Calculated properties

cubic PuSb (space group Fm-3m, #225) by r2SCAN+rVV10 -> 400–700 nm absorption cross section per volume of a sphere in water in the small-particle limit 14 μm²/μm³, 700–1350 nm absorption cross section per volume of a sphere in water in the small-particle limit 6.0 μm²/μm³
monoclinic In5Ga2Sn5 (space group C2/m, #12) by DFT-r2SCAN -> 400–700 nm absorption cross section per volume of a sphere in water in the small-particle limit 4.3 μm²/μm³, 700–1350 nm absorption cross section per volume of a sphere in water in the small-particle limit 1.1 μm²/μm³
CuMg2GeSe4 (space group I-42m) by r2SCAN+rVV10 -> 400–700 nm absorption cross section per volume of a sphere in water in the small-particle limit 7.6 μm²/μm³, 700–1350 nm absorption cross section per volume of a sphere in water in the small-particle limit 5.9 μm²/μm³
MgGaSn (space group I4mm) by DFT-r2SCAN -> 400–700 nm absorption cross section per volume of a sphere in water in the small-particle limit 4.2 μm²/μm³, 700–1350 nm absorption cross section per volume of a sphere in water in the small-particle limit 1.8 μm²/μm³
tetragonal Y2PdAu3Ga4 (space group P-4m2, #115) by DFT-r2SCAN -> 400–700 nm absorption cross section per volume of a sphere in water in the small-particle limit 22 μm²/μm³, 700–1350 nm absorption cross section per volume of a sphere in water in the small-particle limit 5.6 μm²/μm³
tetragonal Ca2MgIr4Sn3 (space group P-4m2, #115) by DFT-r2SCAN -> 400–700 nm absorption cross section per volume of a sphere in water in the small-particle limit 20 μm²/μm³, 700–1350 nm absorption cross section per volume of a sphere in water in the small-particle limit 5.3 μm²/μm³
monoclinic Nb2WSeS5 (space group Cm, #8) by r2SCAN+rVV10 -> 400–700 nm absorption cross section per volume of a sphere in water in the small-particle limit 3.0 μm²/μm³, 700–1350 nm absorption cross section per volume of a sphere in water in the small-particle limit 5.6 μm²/μm³
Co8Ge (space group I4/mmm) by DFT-r2SCAN -> 400–700 nm absorption cross section per volume of a sphere in water in the small-particle limit 15 μm²/μm³, 700–1350 nm absorption cross section per volume of a sphere in water in the small-particle limit 3.6 μm²/μm³
hexagonal Hf5ZnSb3 (space group P63/mcm, #193) by DFT-r2SCAN -> 400–700 nm absorption cross section per volume of a sphere in water in the small-particle limit 15 μm²/μm³, 700–1350 nm absorption cross section per volume of a sphere in water in the small-particle limit 4.6 μm²/μm³
monoclinic Co4Al5Si (space group C2/m, #12) by DFT-r2SCAN -> 400–700 nm absorption cross section per volume of a sphere in water in the small-particle limit 24 μm²/μm³, 700–1350 nm absorption cross section per volume of a sphere in water in the small-particle limit 6.6 μm²/μm³
Sr2MgAl3Ge4 (space group P-4m2) by DFT-r2SCAN -> 400–700 nm absorption cross section per volume of a sphere in water in the small-particle limit 11 μm²/μm³, 700–1350 nm absorption cross section per volume of a sphere in water in the small-particle limit 6.6 μm²/μm³
orthorhombic Ni2Cu3Al (space group Cmmm, #65) by DFT-r2SCAN -> 400–700 nm absorption cross section per volume of a sphere in water in the small-particle limit 17 μm²/μm³, 700–1350 nm absorption cross section per volume of a sphere in water in the small-particle limit 4.9 μm²/μm³
hexagonal TmAuIn (space group P-62m, #189) by DFT-r2SCAN -> 400–700 nm absorption cross section per volume of a sphere in water in the small-particle limit 15 μm²/μm³, 700–1350 nm absorption cross section per volume of a sphere in water in the small-particle limit 3.3 μm²/μm³
monoclinic CaPdZn11 (space group C2/m, #12) by DFT-r2SCAN -> 400–700 nm absorption cross section per volume of a sphere in water in the small-particle limit 14 μm²/μm³, 700–1350 nm absorption cross section per volume of a sphere in water in the small-particle limit 2.7 μm²/μm³
orthorhombic Ru6AlSi5 (space group Immm, #71) by DFT-r2SCAN -> 400–700 nm absorption cross section per volume of a sphere in water in the small-particle limit 9.6 μm²/μm³, 700–1350 nm absorption cross section per volume of a sphere in water in the small-particle limit 12 μm²/μm³
Ca2PdPt3Al4 (space group P-4m2) by DFT-r2SCAN -> 400–700 nm absorption cross section per volume of a sphere in water in the small-particle limit 29 μm²/μm³, 700–1350 nm absorption cross section per volume of a sphere in water in the small-particle limit 3.9 μm²/μm³